Calculated properties

[r2SCAN] La2Pd3CuSi4 in No. 115: unit cell volume (10 atoms) = 181.1 Å³
[PET-OMat-S (machine-learned potential)] Pd2In3 in P-3m1: unit cell volume = 104.1 Å³, number of formula units Z = 1
[GFN1-xTB (tight binding)] Ti2SnPtS8 in No. 10 (remark: doubtful: it relaxed to a cell whose proportions differ from the given one's by over 8%): unit cell volume = 199.0 Å³, number of formula units Z = 1
[PBEsol] Sn2SiGeO8 in No. 5: unit cell volume (24 atoms) = 376.4 Å³
[PBE] TiVC2 in No. 123: unit cell volume (4 atoms) = 38.18 Å³
[r2SCAN] calcite-type aluminum orthoborate: unit cell volume (hexagonal axes, 30 atoms) = 237.0 Å³
[PBE+D3(BJ)] Li2MgGeO4 in C2/m: unit cell volume = 143.4 Å³, number of formula units Z = 2
[r2SCAN] K2NaInO3 in No. 67: unit cell volume = 513.0 Å³, number of atoms in the cell = 28
[r2SCAN] RbBaCl3 in No. 127: unit cell volume (Z = 2) = 388.3 Å³
[r2SCAN] Eu2MgSi2O7 in No. 113: unit cell volume (Z = 2) = 329.5 Å³, volume per atom = 13.73 Å³
[r2SCAN] HfTi3 in No. 59: unit cell volume = 148.6 Å³, number of formula units Z = 2
[r2SCAN] SrAu5Al2As in Pmma: unit cell volume (Z = 2) = 356.4 Å³
[PBEsol] Ba3Zn2P4 in No. 12: unit cell volume = 446.4 Å³, number of formula units Z = 2, volume per atom = 24.80 Å³
[r²SCANh] Ag2CdSiSSe3 in Cm: unit cell volume = 395.0 Å³, number of formula units Z = 2
[r²SCAN+D3(BJ)] GeHg2SnO5 in No. 156: unit cell volume = 130.6 Å³, number of formula units Z = 1, volume per atom = 14.51 Å³
[PET-OMAD-S (machine-learned potential)] HfIn3N4 in Pm-3m: unit cell volume (8 atoms) = 99.94 Å³
[MEAM (force field)] B2 CuZr: unit cell volume (2 atoms) = 34.60 Å³
[rMS-RPBEl] Ti2Nb2WRu3 in No. 99: unit cell volume (Z = 1) = 123.7 Å³
[PBEsol] chalcopyrite magnesium germanium phosphide: unit cell volume = 350.7 Å³, number of formula units Z = 4
[r²SCAN+D3(BJ)] HfW2S8 in P-3m1: unit cell volume = 277.9 Å³, number of formula units Z = 1
[PET-MAD-S 1.6 (machine-learned potential)] SnGeSi in No. 156: unit cell volume (6 atoms) = 154.2 Å³
[HSE06] AgCdGaTe2Se in Cc: unit cell volume = 727.5 Å³, number of formula units Z = 4
[PBE] HfCoP in Pnma: unit cell volume (12 atoms) = 163.2 Å³, volume per atom = 13.60 Å³
[r2SCAN] Ba3Pt7In2 in No. 166: unit cell volume (hexagonal axes, Z = 3) = 778.0 Å³
[PET-OMat-S (machine-learned potential)] TiCrAl6 in No. 123: unit cell volume (Z = 1) = 120.8 Å³
[r²SCAN+U] Pb8BeMn8O11(BO3)7 in No. 1: unit cell volume (Z = 1) = 693.8 Å³
[PBEsol] Cs4TlICl4 in No. 87: unit cell volume = 830.5 Å³, number of formula units Z = 2
[PBE] PtAlPb in No. 74: unit cell volume = 242.0 Å³, number of formula units Z = 4, volume per atom = 20.17 Å³
[PBEsol] MgNi2In in No. 123: unit cell volume = 56.88 Å³, number of atoms in the cell = 4, volume per atom = 14.22 Å³
[PET-OMat-S (machine-learned potential)] Si3Sb4 in No. 176: unit cell volume = 461.6 Å³, number of atoms in the cell = 14
[r2SCAN] Ta3Al5 in No. 42: unit cell volume = 530.8 Å³, number of formula units Z = 4
[PET-OMAD-S (machine-learned potential)] Zn2InAs2 in No. 139: unit cell volume (10 atoms) = 199.4 Å³